Calculated properties

We ran r2SCAN meta-GGA on Ni$_{7}$Ga$_{2}$Ge$_{2}$ (P-6m2) and found that its absorption cross section per particle volume (C$_{abs}$/V) for a small sphere immersed in water, 400 to 700 nm is 22 μm²/μm³ and its absorption cross section per particle volume (C$_{abs}$/V) for a small sphere immersed in water, 700 to 1350 nm is 5.1 μm²/μm³.
We ran r2SCAN meta-GGA on Sc4Ir2PtZn (R-3m) and found that its theoretical band gap E$_{g}$ is 0.0 eV.
When the MgS$_{0.125}$Se$_{0.875}$/In$_{0.875}$Al$_{0.125}$P interface (substrate: In$_{0.875}$Al$_{0.125}$P(110)) is calculated with HSE06 + spin-orbit coupling (remark: this method failed a lab check: barrier for electrons), the CBM of In$_{0.875}$Al$_{0.125}$P relative to MgS$_{0.125}$Se$_{0.875}$ is -0.548 eV.
We ran r2SCAN+rVV10 on C$_{14}$H$_{15}$ClO$_{2}$S (P-1) and found that its S-site V$_{zz}$ is -19.0 ×10²¹ V/m², its η$_{Q}$(S) is 0.26, its magnitude of the S quadrupole coupling constant is 32.0 MHz, its highest S NQR frequency is 16.2 MHz, its Cl-site V$_{zz}$ is 34.6 ×10²¹ V/m² and its η$_{Q}$(Cl) is 0.08.
When SbSe (C2/m) is calculated with r2SCAN+rVV10, the absorption cross section per particle volume (C$_{abs}$/V) for a small sphere immersed in water, 400 to 700 nm is 8.1 μm²/μm³ and the absorption cross section per particle volume (C$_{abs}$/V) for a small sphere immersed in water, 700 to 1350 nm is 3.6 μm²/μm³.
We ran r2SCAN + spin-orbit coupling on holes in the valence band of RhNb$_{3}$(PO$_{4}$)$_{6}$ (R3) (remark: The undoped crystal's own electrons and holes change the coefficient by 10 μV/K or more up to 10¹⁸ per cm³ at 900 K, and the second set's often at heavier doping and lower temperature too. Those values hang on the gap, and on giving electrons and holes the same relaxation time. r2SCAN usually makes a gap too narrow. HSE06 gives these bands a gap of 3.23 eV; The holes are so heavy that they may hop rather than move in bands, which the calculation assumes) and found that its thermoelectric power at 900 K and a carrier density of 1e+18 cm⁻³ is 715 uV/K, its thermoelectric power at 900 K and a carrier density of 1e+19 cm⁻³ is 598 uV/K and its thermoelectric power at 900 K and a carrier density of 1e+20 cm⁻³ is 399 uV/K.
We ran r2SCAN meta-GGA on ordered ZnSiAs$_{0.5}$P$_{1.5}$ (C2) (remark: without LO-TO splitting) and found that its top zone-centre optical mode is 484 cm-1.
When C on Al's site next to Zr on Al's site in α-Al2O3 (R-3c) is calculated with HSE06 hybrid DFT (remark: C_Al–Zr_Al(0) has rearranged away from the named sites; C_Al–Zr_Al(-2) has rearranged away from the named sites; the host may rearrange around C_Al–Zr_Al(-2)), the (0/2-) charge transition level above the VBM is 5.77 eV and the (0/2-) charge transition level below the CBM is 2.33 eV.
We ran r2SCAN meta-GGA on Mg3CdO4 (Pmn21) and found that its temperature derivative of thermal pressure in the a direction at room temperature is 2.0 MPa/K, its thermal pressure slope ∂P$_{th}$/∂T along b at room temperature is 1.9 MPa/K and its c-axis thermal pressure coefficient at room temperature is 1.4 MPa/K.
When Sr2Rh3CuZn4 (P-4m2) is calculated with r2SCAN meta-GGA, the Sr 4d PDOS at E$_{F}$ (states/eV/Sr atom) is 0.31, the Rh 4d PDOS at E$_{F}$ (states/eV/Rh atom) is 0.40, the Cu 3d PDOS at E$_{F}$ (states/eV/Cu atom) is 0.047 and the Zn 3d PDOS at E$_{F}$ (states/eV/Zn atom) is 0.012.
We ran r2SCAN meta-GGA on FeNi3 (Cmmm) and found that its average Bader volume of Fe is 10.3 Å^3 and its average Bader volume of Ni is 11.0 Å^3.
When HgW2Se2S2 (P-3m1) is calculated with HSE06 hybrid DFT, the theoretical direct band gap is 0.95 eV and the theoretical SOC-corrected band gap is 0.52 eV.